Q: What does r2SCAN+rVV10 give for C12H12Cl2N2O3 (space group P-1, triclinic)?
A: The conduction-band density-of-states effective mass is 17 m_e, the CB effective density of states at room temperature is 1.8e+21 cm^-3, the CB1–CB2 separation is 0.03 eV, the hole effective mass mp* is 6.6 m_e, the density of states effective mass of holes is 7.7 m_e and the effective density of states in the valence band at room temperature is 5.4e+20 cm^-3.

Task: estimate the r2SCAN+U result for Ba1 Mn1 Na2 O8 P2 (space group P-3m1, trigonal).
Answer: conduction-band density-of-states effective mass 0.52 m_e, CB effective density of states at room temperature 9.3e+18 cm^-3, spacing of the two lowest conduction bands in the spin channel of the CBM 0.64 eV, hole effective mass mp* 5.8 m_e, density of states effective mass of holes 9.7 m_e and effective density of states in the valence band at room temperature 7.6e+20 cm^-3

Task: estimate the r2SCAN+U result for Ca1 La1 Mn1 Mo1 O6 (space group Pc, monoclinic).
Answer: conduction-band density-of-states effective mass 6.8 m_e, CB effective density of states at room temperature 4.4e+20 cm^-3, spacing of the two lowest conduction bands in the spin channel of the CBM 0.00 eV, hole effective mass mp* 2.9 m_e, density of states effective mass of holes 6.2 m_e and effective density of states in the valence band at room temperature 3.9e+20 cm^-3

Task: estimate the r2SCAN+rVV10 result for Ag2 Cd1 S2 Se2 Sn1 (space group C2, monoclinic).
Answer: conduction-band density-of-states effective mass 0.092 m_e, CB effective density of states at room temperature 7e+17 cm^-3, CB1–CB2 separation 2.16 eV, hole effective mass mp* 0.82 m_e, density of states effective mass of holes 1.5 m_e and effective density of states in the valence band at room temperature 4.8e+19 cm^-3

Q: What does r²SCAN give for Mg1 Nb2 O4 (space group Pbcm, orthorhombic)?
A: The conduction-band density-of-states effective mass is 2.2 m_e, the CB effective density of states at room temperature is 8.1e+19 cm^-3, the CB1–CB2 separation is 0.00 eV, the hole effective mass mp* is 0.75 m_e, the density of states effective mass of holes is 0.74 m_e and the effective density of states in the valence band at room temperature is 1.6e+19 cm^-3.

Task: estimate the r²SCAN result for Rb2TcClF5 (space group I4mm).
Answer: conduction-band density-of-states effective mass 40 m_e, CB effective density of states at room temperature 6.2e+21 cm^-3, spacing of the two lowest conduction bands in the spin channel of the CBM 0.00 eV, hole effective mass mp* 42 m_e, density of states effective mass of holes 18 m_e and effective density of states in the valence band at room temperature 1.9e+21 cm^-3

Task: estimate the r2SCAN+rVV10 result for K1 Pm1 Se2 (space group R-3m, rhombohedral).
Answer: conduction-band density-of-states effective mass 1.3 m_e, CB effective density of states at room temperature 3.9e+19 cm^-3, CB1–CB2 separation 2.29 eV, hole effective mass mp* 0.72 m_e, density of states effective mass of holes 1.4 m_e and effective density of states in the valence band at room temperature 4.1e+19 cm^-3

Q: What does r2SCAN+rVV10 give for C13H8CuN4O6 (space group P-1, triclinic)?
A: The conduction-band density-of-states effective mass is 13 m_e, the CB effective density of states at room temperature is 1.2e+21 cm^-3, the spacing of the two lowest conduction bands in the spin channel of the CBM is 0.00 eV, the separation between the spin-up and spin-down conduction band minima is 0.11 eV, the hole effective mass mp* is 10 m_e and the density of states effective mass of holes is 10 m_e.

Q: What does r²SCAN give for Ca1 O5 Ti2 (space group C2, monoclinic)?
A: The conduction-band density-of-states effective mass is 1.4 m_e, the CB effective density of states at room temperature is 4.2e+19 cm^-3, the CB1–CB2 separation is 0.11 eV, the hole effective mass mp* is 6.3 m_e, the density of states effective mass of holes is 8.0 m_e and the effective density of states in the valence band at room temperature is 5.7e+20 cm^-3.

Q: What does r2SCAN+rVV10 give for NdBrCl2 (space group P21/m)?
A: The conduction-band density-of-states effective mass is 1.1 m_e, the CB effective density of states at room temperature is 3e+19 cm^-3, the CB1–CB2 separation is 0.20 eV, the hole effective mass mp* is 3.3 m_e, the density of states effective mass of holes is 3.5 m_e and the effective density of states in the valence band at room temperature is 1.7e+20 cm^-3.

Q: What does r²SCAN give for Cu3 Li3 S8 Ta2 (space group I222, orthorhombic)?
A: The conduction-band density-of-states effective mass is 4.1 m_e, the CB effective density of states at room temperature is 2.1e+20 cm^-3, the CB1–CB2 separation is 0.03 eV, the hole effective mass mp* is 2.6 m_e, the density of states effective mass of holes is 5.4 m_e and the effective density of states in the valence band at room temperature is 3.1e+20 cm^-3.

Task: estimate the r2SCAN+rVV10 result for Rb3 Sc2 Sm1 Te6 (space group C2/m, monoclinic).
Answer: conduction-band density-of-states effective mass 1.7 m_e, CB effective density of states at room temperature 5.3e+19 cm^-3, CB1–CB2 separation 0.14 eV, hole effective mass mp* 0.48 m_e, density of states effective mass of holes 0.92 m_e and effective density of states in the valence band at room temperature 2.2e+19 cm^-3

Q: What does r2SCAN+U give for O12 Sb1 Tl2 U3 (space group C2/m, monoclinic)?
A: The conduction-band density-of-states effective mass is 15 m_e, the CB effective density of states at room temperature is 1.5e+21 cm^-3, the spacing of the two lowest conduction bands in the spin channel of the CBM is 0.00 eV, the separation between the spin-up and spin-down conduction band minima is 0.01 eV, the density of states effective mass of holes is 19 m_e and the effective density of states in the valence band at room temperature is 2e+21 cm^-3.

Q: What does r2SCAN+rVV10 give for Bi3 Br1 Se4 (space group C2/m, monoclinic)?
A: The conduction-band density-of-states effective mass is 0.86 m_e, the CB effective density of states at room temperature is 2e+19 cm^-3, the CB1–CB2 separation is 0.40 eV, the hole effective mass mp* is 1.1 m_e, the density of states effective mass of holes is 1.8 m_e and the effective density of states in the valence band at room temperature is 6.3e+19 cm^-3.

Q: What does r2SCAN+U give for Cr1 Cu1 F6 Rb1 (space group C2, monoclinic)?
A: The conduction-band density-of-states effective mass is 15 m_e, the CB effective density of states at room temperature is 1.5e+21 cm^-3, the spacing of the two lowest conduction bands in the spin channel of the CBM is 0.31 eV, the density of states effective mass of holes is 19 m_e, the effective density of states in the valence band at room temperature is 2.2e+21 cm^-3 and the VB1–VB2 splitting in the spin channel of the VBM is 0.05 eV.

Task: estimate the r²SCAN result for TiNb2O7 (space group Cm).
Answer: conduction-band density-of-states effective mass 1.5 m_e, CB effective density of states at room temperature 4.4e+19 cm^-3, CB1–CB2 separation 0.19 eV, hole effective mass mp* 13 m_e, density of states effective mass of holes 10 m_e and effective density of states in the valence band at room temperature 8.4e+20 cm^-3

Q: What does r2SCAN+rVV10 give for K3In4Br8 (space group C2/m)?
A: The conduction-band density-of-states effective mass is 2.7 m_e, the CB effective density of states at room temperature is 1.1e+20 cm^-3, the spacing of the two lowest conduction bands in the spin channel of the CBM is 1.45 eV, the hole effective mass mp* is 5.5 m_e, the density of states effective mass of holes is 4.5 m_e and the effective density of states in the valence band at room temperature is 2.4e+20 cm^-3.

Q: What does r2SCAN+rVV10 give for S1 Sn1 (space group I4/m, tetragonal)?
A: The conduction-band density-of-states effective mass is 2.3 m_e, the CB effective density of states at room temperature is 8.9e+19 cm^-3, the CB1–CB2 separation is 0.59 eV, the hole effective mass mp* is 0.45 m_e, the density of states effective mass of holes is 1.0 m_e and the effective density of states in the valence band at room temperature is 2.5e+19 cm^-3.
Measurements on S1 Sn1 (orthorhombic, Pnma) find a hole mass of 0.95 m_e (density-of-states).

Q: What does r²SCAN give for Cs1 Np1 O6 Pb2 (space group R3, rhombohedral)?
A: The conduction-band density-of-states effective mass is 36 m_e, the CB effective density of states at room temperature is 5.5e+21 cm^-3, the CB1–CB2 separation is 0.80 eV, the hole effective mass mp* is 1.7 m_e, the density of states effective mass of holes is 7.3 m_e and the effective density of states in the valence band at room temperature is 5e+20 cm^-3.

Q: What does r²SCAN give for Ac1 Ba2 Np1 O6 (space group P21/c, monoclinic)?
A: The conduction-band density-of-states effective mass is 20 m_e, the CB effective density of states at room temperature is 2.3e+21 cm^-3, the spacing of the two lowest conduction bands in the spin channel of the CBM is 0.00 eV, the hole effective mass mp* is 20 m_e, the density of states effective mass of holes is 10 m_e and the effective density of states in the valence band at room temperature is 8.4e+20 cm^-3.

Task: estimate the r2SCAN+rVV10 result for K2 S6 Sc2 Sn1 (space group C2/m, monoclinic).
Answer: conduction-band density-of-states effective mass 1.9 m_e, CB effective density of states at room temperature 6.3e+19 cm^-3, CB1–CB2 separation 1.25 eV, hole effective mass mp* 1.1 m_e, density of states effective mass of holes 2.5 m_e and effective density of states in the valence band at room temperature 1e+20 cm^-3

Q: What does r²SCAN give for F2 La2 S1 Se1 (space group P4mm, tetragonal)?
A: The conduction-band density-of-states effective mass is 0.54 m_e, the CB effective density of states at room temperature is 9.9e+18 cm^-3, the CB1–CB2 separation is 0.99 eV, the hole effective mass mp* is 1.3 m_e, the density of states effective mass of holes is 3.5 m_e and the effective density of states in the valence band at room temperature is 1.7e+20 cm^-3.

Task: estimate the r2SCAN+rVV10 result for Br6 In1 Sm1 Sn1 (space group P312, trigonal).
Answer: conduction-band density-of-states effective mass 6.3 m_e, CB effective density of states at room temperature 4e+20 cm^-3, CB1–CB2 separation 0.00 eV, hole effective mass mp* 1.2 m_e, density of states effective mass of holes 1.4 m_e and effective density of states in the valence band at room temperature 4.1e+19 cm^-3

Q: What does r2SCAN+rVV10 give for Ce1 Ge1 Se4 Tl2 (space group P2/m, monoclinic)?
A: The conduction-band density-of-states effective mass is 19 m_e, the CB effective density of states at room temperature is 2.1e+21 cm^-3, the CB1–CB2 separation is 0.00 eV, the hole effective mass mp* is 0.60 m_e, the density of states effective mass of holes is 1.5 m_e and the effective density of states in the valence band at room temperature is 4.6e+19 cm^-3.